compound & space group & case & method & remark & result \\
\hline
FeGa$_{2}$VO$_{6}$ & #15 & - & r2SCAN+U & - & Pugh's ductility index (B/G) 2.48; longitudinal speed of sound 7.12 km s⁻¹; transverse sound velocity 3.65 km s⁻¹; average sound speed v$_{avg}$ 4.08 km s⁻¹; Debye temperature (Θ$_{D}$) 547 K; κ$_{min}$ 1.6 W/m·K \\
Lu$_{2}$NiO$_{4}$ & #2 & - & r2SCAN+U & - & formation enthalpy -3.08 eV per atom \\
ScNbCo$_{2}$Bi$_{2}$ & #31 & electron transport & HSE06 + SOC & - & S (900 K, doping 1e+18 cm⁻³) -498 μV/K; S (900 K, doping 1e+19 cm⁻³) -550 μV/K; S (900 K, doping 1e+20 cm⁻³) -356 μV/K; S (900 K, doping 1e+21 cm⁻³) -166 μV/K \\
CaPtIrO6 & P-31c & - & r2SCAN & - & mean on-site interatomic force constant (IFC) for Ca 99 N/m; mean on-site interatomic force constant (IFC) for Pt 662 N/m; mean on-site interatomic force constant (IFC) for Ir 713 N/m; mean on-site interatomic force constant (IFC) for O 231 N/m \\
Ti$_{4}$CN$_{2}$ & #139 & - & r2SCAN & - & D(E) averaged from about 0.2 eV below to about 0.2 eV above E$_{F}$ 0.587 states/eV per atom \\
cubic Cs$_{2}$AgSbCl$_{6}$ & - & - & r2SCAN+rVV10 & - & elastic tensor component C$_{11}$ 55.1 GPa; elastic tensor component C$_{12}$ 20.8 GPa; elastic tensor component C$_{44}$ 10.0 GPa \\
RbPuO(PO$_{4}$) & #15 & - & r2SCAN & - & effective density of states for holes at room temperature 8.1e+20 per cm³; energy offset ΔE to the next same-spin valence band 0.17 eV; energy separation between the spin-up and spin-down valence-band maxima 1.47 eV \\
RuIr$_{2}$Cu & #123 & - & HSEsol & without LO-TO splitting & ω$_{max}$(Γ) 258 1/cm \\
Ga2Si2O7 & P21/c & - & r2SCAN & - & ω$_{LO}$,max 1237 1/cm \\
As$_{2}$Se$_{2}$S & #12 & Ge substituting for As (Ge$_{\mathrm{As}}$), site 4i at 0.11 0 0.42 & r2SCAN+rVV10 with HSE06 band edges & - & E(0/1−) - E$_{VBM}$ 0.00 eV; E$_{CBM}$ - E(0/1−) 1.11 eV \\
Sn$_{2}$SeS & #31 & hole carriers & r2SCAN + SOC & The undoped crystal's own electrons and holes change the coefficient by 10 μV/K or more up to 10¹⁸ per cm³ at 900 K, and the second set's often at heavier doping and lower temperature too. Those values hang on the gap, and on giving electrons and holes the same relaxation time. r2SCAN usually makes a gap too narrow. HSE06 gives these bands a gap of 1.01 eV & S (300 K, doping 1e+18 cm⁻³) 499 μV/K; S (300 K, doping 1e+19 cm⁻³) 301 μV/K; S (300 K, doping 1e+20 cm⁻³) 112 μV/K; S (300 K, doping 1e+21 cm⁻³) 26 μV/K \\
In$_{2}$FeCo$_{9}$N$_{3}$ & #164 & - & r2SCAN & - & magnetic moment per atom 0.98 μB/atom \\
SrCoPoO$_{5}$ & #15 & - & r2SCAN+U & - & Co-site μ$_{spin}$ magnitude (incl. SOC) 2.45 Bohr magnetons \\
Rb7LiSi8 & Pa-3 & - & r2SCAN & - & shear modulus G 9 GPa; Young's modulus 22 GPa \\
Cu6Au5Ge & Immm & - & r2SCAN & - & Cu-3d N(E$_{F}$) per eV per Cu atom 0.11; Au-5d N(E$_{F}$) per eV per Au atom 0.078; Ge-4s N(E$_{F}$) per eV per Ge atom 0.089; Ge-4p N(E$_{F}$) per eV per Ge atom 0.48 \\
Br3F & Cmc21 & at 2 GPa & SevenNet-0+D3(BJ) (machine-learned potential) & - & atomic volume 24.3 A^3/atom \\
Fr2BaSrF6 & Fm-3m & +1% biaxial strain in the (111) plane & HSE06 & - & computed band-gap energy 7.39 eV \\
RhSbS$_{4}$ & #12 & at 600 K & r2SCAN+rVV10 & - & median free path of the heat carriers 49 nm; median v$_{g}$ of heat-carrying phonons 3.5 km s⁻¹; median lifetime of the phonons responsible for heat conduction 12 ps \\
cubic perovskite BaNpO$_{3}$ & - & - & HSE06 & - & optical permittivity ε$_{opt}$ 4.34; RI 2.08; double refraction 0.000; reflectivity below the band gap 0.123; α$_{el}$ 11.0 Å³ per formula unit \\
V$_{3}$O$_{5}$F$_{3}$ & #9 & - & r2SCAN+U & - & elastic tensor component C$_{44}$ 45.4 GPa; elastic tensor component C$_{55}$ 37.1 GPa; elastic tensor component C$_{66}$ 22.8 GPa; elastic tensor component C$_{15}$ -9.7 GPa; elastic tensor component C$_{25}$ -0.8 GPa; elastic tensor component C$_{35}$ -2.1 GPa \\
MgSb$_{2}$O$_{6}$ & #136 & temperature: 300 & Boltzmann equation in PET-MAD, on a structure that the potential relaxed and DFT didn't & - & κ$_{C}$/(κ$_{P}$ + κ$_{C}$) at room temperature (phonon BTE, ML potential) 1.02 %; four-phonon scattering rate normalized to the total rate for heat-carrying phonons at room temperature (BTE with MLP force constants) 3.1 %; Λ at κ$_{cum}$/κ$_{L}$ = 0.5 (MLP-based phonon BTE, 300 K) 93.9 nm; lattice contribution to the a-axis thermal conductivity at room temperature (MLFF + BTE) 26.07 W/m·K; κ$_{lat}$ along the b axis at room temperature from the phonon Boltzmann equation with a machine-learned potential 26.07 W/m·K; MLIP-based BTE lattice thermal conductivity along c at room temperature 29.80 W/m·K \\
Ta$_{4}$MoW$_{5}$ & #123 & - & PBEsol & - & frequency of the lowest Γ-point optical mode (negative values denote imaginary frequencies) 48.49 1/cm \\
LiGaSi & F-43m & - & r2SCAN & - & Fröhlich α (electrons) 0.074; binding energy of the electron polaron 3.2 meV; e⁻ polaron eff. mass 0.30 m_0; Fröhlich electron-phonon coupling parameter for holes 0.061; h⁺ polaron binding energy 2.6 meV; effective mass of the hole polaron 0.19 m_0 \\
Hg$_{3}$As$_{4}$O$_{8}$ & #14 & - & r2SCAN+rVV10 & - & shear modulus G 16 GPa; Young's modulus 41 GPa \\
CsKMgBr2Cl2 & Pmc21 & temperature: 300 & Boltzmann equation in r2SCAN & - & mean relative spectral width of the phonon modes at room temperature from Boltzmann transport theory at the r²SCAN level 8.83 % \\
LiFeP$_{2}$O$_{7}$ & #4 & at 300 K & r2SCAN+U & - & phonon thermal conductivity (κ$_{ph}$) 4.0 W/m·K; isotopically pure κ$_{ph}$ 4.0 W/m·K; κ$_{ph}$ with boundary scattering for 100 nm grains 2.7 W/m·K; phononic thermal diffusivity 1.7 mm²/s; heat capacity at constant volume (C$_{v}$) 2.27 MJ/(m³ K); heat-capacity-weighted anharmonic phonon linewidth as a percentage of frequency 2.0 \\
TmWC$_{2}$ & #62 & - & r2SCAN & metallic, and in good metals electrons carry most of the heat & Pugh's ductility index (B/G) 1.74; longitudinal speed of sound 5.66 km s⁻¹; transverse sound velocity 3.23 km s⁻¹; average sound speed v$_{avg}$ 3.59 km s⁻¹; Debye temperature (Θ$_{D}$) 459 K; κ$_{min}$ 1.2 W/m·K \\
LiCe2HfS5 & Cmc21 & - & r2SCAN & - & Ce-5d N(E$_{F}$) per eV per Ce atom 0.25; Ce-4f N(E$_{F}$) per eV per Ce atom 1.27; Hf-5d N(E$_{F}$) per eV per Hf atom 0.57; S-3p N(E$_{F}$) per eV per S atom 0.034 \\
TaRhGe & F-43m & - & r2SCAN & - & energy separation between the two highest valence bands 0.00 eV \\
AgAu$_{3}$GeSb$_{3}$ & #221 & - & PET-OMat-S (machine-learned potential) & doubtful: the cell and its end members may not have kept one structure & E$_{mix}$ (ref. Au$_{4}$GeSb$_{3}$ and Ag$_{4}$GeSb$_{3}$, both Pm$\bar{3}$m) 4.828 meV per atom \\
MgHfPtZn & #216 & - & PBEsol & without LO-TO splitting & ω$_{max}$(Γ) 271 1/cm \\
Ruddlesden–Popper Sr$_{4}$Ru$_{3}$O$_{10}$ & #64 & - & r2SCAN & - & D$_{calc}$ 6.20 g/cm^3 \\